Calculated properties

compound  space group  functional  result
K2TeCl4I2  I4/mmm  WC  volume of the unit cell 607.6 Å³; number of atoms in the cell 18; volume per atom 33.75 Å³
tetragonal barium strontium titanium oxide (Ba2SrTi3O9)  P4mm, No. 99  PET-OMat-S (machine-learned potential)  volume of the unit cell (15 atoms) 197.0 Å³
trigonal ordered Sn0.25Ge0.75  P3m1, No. 156  PBEsol+SOC  volume of the unit cell 103.7 Å³; number of atoms in the cell 4
Zr3TlS  Cmcm  r²SCAN  volume of the unit cell (Z = 4) 425.0 Å³; volume per atom 21.25 Å³
BaCaHf2O6  P4/mmm  r²SCAN  volume of the unit cell 140.9 Å³; number of formula units Z 1
orthorhombic ordered Si0.5Sn0.5  Pmma, No. 51  GFN1-xTB (tight binding)  volume of the unit cell (4 atoms) 107.6 Å³; volume per atom 26.89 Å³
PdCdAs  F-43m  r²SCAN  volume of the unit cell 237.1 Å³; number of formula units Z 4; volume per atom 19.76 Å³
corundum-type In2O3  -  r²SCAN  volume of the unit cell (hexagonal axes) 382.5 Å³; number of atoms in the cell 30
trigonal indium gallium arsenide (InGaAs2)  P3m1, No. 156  PET-MAD-S 1.6 (machine-learned potential)  volume of the unit cell 102.6 Å³; number of formula units Z 1; volume per atom 25.66 Å³
cubic Rh-Ni-Cu-In compound RhNiCuIn  F-43m, No. 216  AM05  volume of the unit cell (Z = 4) 218.5 Å³; volume per atom 13.65 Å³
rocksalt MgSe  Fm-3m, No. 225  r²SCAN  volume of the unit cell 163.9 Å³; number of formula units Z 4; volume per atom 20.48 Å³
GaAlO2  R-3m  PET-MAD-S 1.6 (machine-learned potential)  volume of the unit cell (hexagonal axes) 122.7 Å³; number of formula units Z 3
HfVAl2N2  Amm2  r²SCAN  volume of the unit cell (Z = 2) 146.7 Å³; volume per atom 12.22 Å³
CrF3  R-3c  PBE+U  volume of the unit cell (hexagonal axes) 298.1 Å³; number of formula units Z 6; volume per atom 12.42 Å³
orthorhombic potassium palladium hydride (KPdH2)  Cmcm, No. 63  r²SCAN  volume of the unit cell 287.4 Å³; number of atoms in the cell 16; volume per atom 17.96 Å³
α-Bi2Mg3  P-3m1, No. 164  BEEF-vdW  volume of the unit cell 146.8 Å³; number of formula units Z 1
CaO  Cmcm  PBEsol+D3(BJ)  volume of the unit cell 229.2 Å³; number of atoms in the cell 16
AgBiMo2O8  I-4  rVV10+U  volume of the unit cell 331.0 Å³; number of atoms in the cell 24; volume per atom 13.79 Å³
trigonal titanium tin platinum selenide (TiSnPtSe6)  P3m1, No. 156  r2SCAN+D3(BJ)  volume of the unit cell 209.3 Å³; number of atoms in the cell 9; volume per atom 23.26 Å³
GaAl3Sb3As  Pmm2  r²SCAN  volume of the unit cell 221.2 Å³; number of formula units Z 1; volume per atom 27.65 Å³
YScIn2N4  P4mm  SevenNet-l3i5+D3(BJ) (machine-learned potential)  volume of the unit cell 103.4 Å³; number of atoms in the cell 8
orthorhombic V-Mo-Al compound V6Mo5Al  Immm, No. 71  r²SCAN  volume of the unit cell 342.7 Å³; number of atoms in the cell 24
Rb2ZnI3Cl  Immm  SevenNet-l3i5 (machine-learned potential)  volume of the unit cell 551.8 Å³; number of formula units Z 2
tetragonal CuLaBaTlO5  P4mm, No. 99  r²SCAN  volume of the unit cell (9 atoms) 133.2 Å³